1. BaTeS3 [Pnma]: r²SCAN+rVV10 elastic compliance constant s11 at T = 0 K 31.8 1/TPa, elastic compliance constant s22 at T = 0 K 15.8 1/TPa, elastic compliance constant s33 at T = 0 K 27.9 1/TPa, elastic compliance constant s12 at T = 0 K -1.85 1/TPa, elastic compliance constant s13 at T = 0 K -14.2 1/TPa, elastic compliance constant s23 at T = 0 K -5.15 1/TPa
2. SnSb2F8 [C2/m]: r²SCAN+rVV10 conduction-band effective mass 1.50 m_e
3. CdZnTe2(100) [zincblende (110)] covered by TiW(110) [bcc (110)]: r²SCAN+rVV10 (remark: this method failed a lab check: work of separation) ideal work of separation 2.18 J m⁻²
4. MgGa4O7 [C2/c], O vacancy, site 4e at 0 0.45 0.25, in the growth that favours it most: r²SCAN with HSE06 band edges (remark: further charges may be stable) defect formation energy ΔHD,q (q = +2, EF = EV) -4.41 eV, defect formation energy ΔHD,q (q = +1, EF = EV) -0.81 eV, defect formation energy ΔHD,q (q = 0, EF = EV) 1.29 eV
5. BiFe(BO3)2 [R-3]: r²SCAN+U isochoric specific heat capacity (298 K) 0.427 J/g·K
6. Ca6HfS8 [Fm-3m]: DFT-r2SCAN vibrational free energy at 50 K 38 meV per atom, vibrational free energy at 100 K 35 meV per atom, vibrational free energy at 200 K 21 meV per atom, vibrational free energy at 298 K -4 meV per atom, vibrational free energy at 600 K -121 meV per atom, vibrational free energy at 1000 K -335 meV per atom
7. SrCd2In [Amm2], (0 0 1)-oriented surface: DFT-r2SCAN surface energy per unit area 0.63 J m⁻²
8. V6W5Ge [Immm]: DFT-r2SCAN DOS at the Fermi level 0.64 per eV per atom
9. SrPd6Ga12 [R-3m]: DFT-r2SCAN color coordinate L* 84, CIELAB a* 1, b* -2, C* value in CIELAB color space 2
10. Ti2NbBi [P4/mmm], (1 1 0)-oriented surface, outermost layer Ti2NbBi, subsurface Ti2NbBi: DFT-r2SCAN Δz of surface Ti (positive away from the slab center) -0.18 angstrom, Δz of surface Nb (positive away from the slab center) -0.18 angstrom, Δz of surface Bi (positive away from the slab center) 0.46 angstrom
11. TaNi2Al3 [P4/mmm], (110) surface, 6.1 Å film: PET-OMat-S (machine-learned potential) surface energy per unit area 1.78 J m⁻²
12. ZrIrGa2 [Cmcm]: DFT-r2SCAN incompressibility 161 GPa